According to WC, Sr2SnO4 (strontium orthostannate) (Cmce) has a unit cell volume of 421.9 Å³, a number of atoms in the cell of 28 and a volume per atom of 15.07 Å³.

According to DFT-PBEsol, CsRbLi4I6 (C2/m) has a cell volume V (Z = 2) of 834.4 Å³.

At the PET-OMat-S (machine-learned potential) level, SnGe6Si (P3m1) shows a unit-cell volume of 199.3 Å³ and a number of formula units Z of 1.

At the DFT-PBE level, defect chalcopyrite cadmium indium selenide (I-4) shows a conventional cell volume (Z = 2) of 425.6 Å³.

According to DFT-r2SCAN, Co8S9Cl60 (P3) has a volume of the unit cell (Z = 1) of 2302 Å³.

According to DFT-r2SCAN, Ti3Pd4In (Pmma) has a volume of the unit cell (Z = 2) of 256.0 Å³ and a volume per atom of 16.00 Å³.

According to DFT-PBE, Cs2TlFeF6 (Fm-3m) has a conventional cell volume of 824.0 Å³, a number of formula units Z of 4 and a volume per atom of 20.60 Å³.

At the r²SCAN+rVV10 level, Ni2CuIn2 (P3m1) shows a unit-cell volume (Z = 1) of 78.03 Å³.

At the r²SCAN+U level, Rh2WO6 (P4_2/mnm) shows a unit cell volume of 194.2 Å³, a number of formula units Z of 2 and a volume per atom of 10.79 Å³.

At the DFT-r2SCAN level, Mn5Fe2S8 (Amm2) shows a cell volume V (30 atoms) of 639.0 Å³.

According to MACE-MPA-0 (machine-learned potential), SnSi2Ge3 (Cm) has a unit cell volume (Z = 4) of 575.2 Å³ and a volume per atom of 23.97 Å³.

At the r²SCAN+U+rVV10 level, RbCu2HgCl6 (P-1) shows a volume of the conventional unit cell (20 atoms) of 491.4 Å³ and a volume per atom of 24.57 Å³.

At the DFT-PBEsol level, MnCd3Se4 (P-42m) shows a unit-cell volume (8 atoms) of 215.6 Å³.

According to DFT (LDA), Ta4AlSi (I422) has a unit cell volume of 191.3 Å³ and a number of atoms in the cell of 12.

According to DFT-r2SCAN, Nb2Mn (P42/mnm) has a cell volume of 498.0 Å³ and a number of atoms in the cell of 30.

At the HSEsol level, BaSrCu4O4 (I-4m2) shows a unit cell volume (20 atoms) of 303.2 Å³ and a volume per atom of 15.16 Å³.